DFT results

formula  symmetry  functional  result
tetragonal AgIn6Bi  P4/mmm  DFT-r2SCAN  conventional cell volume (8 atoms) 206.8 Å³
tetragonal FePtNi2  I-4m2  EAM (force field)  conventional cell volume (8 atoms) 92.92 Å³
rhombohedral Mg16Sn15RuO48  R3  r2SCANh  conventional cell volume (hexagonal axes) 2674 Å³; number of atoms in the cell 240; volume per atom 11.14 Å³
rhombohedral ScAlSe3  R3m  DFT-HSE06  conventional cell volume (hexagonal axes) 381.9 Å³; number of formula units Z 3
monoclinic LiGd2AsO6  P21/c  DFT-PBE  conventional cell volume (20 atoms) 227.2 Å³
zinc-blende SnGe  -  DFT-PBEsol  conventional cell volume (8 atoms) 228.8 Å³
monoclinic NiO(OH)  Cm  r2SCAN+U  conventional cell volume (Z = 2) 65.68 Å³
orthorhombic Cd3ZnS4  Pmn21  DFT-HSE06  conventional cell volume 383.8 Å³; number of formula units Z 2
hexagonal Sr2Pb3O8  P63mc  DFT-r2SCAN  conventional cell volume 441.2 Å³; number of formula units Z 2; volume per atom 16.97 Å³
1T-SnSe2  P-3m1  r2SCAN+rVV10  conventional cell volume 79.00 Å³; number of atoms in the cell 3
monoclinic Mg2Ti2Se5  C2/c  r2SCAN+rVV10  conventional cell volume 759.2 Å³; number of atoms in the cell 36
antifluorite Rb2Te  -  WC  conventional cell volume 608.7 Å³; number of atoms in the cell 12
rhombohedral InGaO3  R-3  CHGNet 0.3.0 (machine-learned potential)  conventional cell volume (hexagonal axes, Z = 6) 347.7 Å³
orthorhombic PtPdAgIn  Cmm2  DFT-r2SCAN  conventional cell volume 134.0 Å³; number of formula units Z 2
orthorhombic Nb2WTaMo  Amm2  DFT-PBE  conventional cell volume (20 atoms) 342.9 Å³
Cu2HgGeSSe3  Cm  DFT-HSE06  conventional cell volume 361.5 Å³; number of atoms in the cell 16
FrLiHgTe2  I-4m2  DFT-PBEsol  conventional cell volume 331.7 Å³; number of formula units Z 2
monoclinic Nb4Se3S3  Pm  PET-OMat-S (machine-learned potential)  conventional cell volume 196.7 Å³; number of formula units Z 1
HfZnPd6  P4/mmm  PET-OMat-S (machine-learned potential)  conventional cell volume (Z = 2) 249.5 Å³
tetragonal BaCdPF  P4/nmm  DFT-HSE06  conventional cell volume (8 atoms) 180.7 Å³
tetragonal GeSi5C6  P-4m2  DFT-PBEsol  conventional cell volume (Z = 1) 127.2 Å³
orthorhombic Mn2SnSiO6  I212121  r2SCAN+U+rVV10  conventional cell volume 921.6 Å³; number of formula units Z 8
orthorhombic CeTe  Cmcm  DFT-PBE  conventional cell volume 249.4 Å³; number of formula units Z 4
tetragonal MnFe4Co15  P4/mmm  PET-OMat-S (machine-learned potential)  conventional cell volume 220.6 Å³; number of formula units Z 1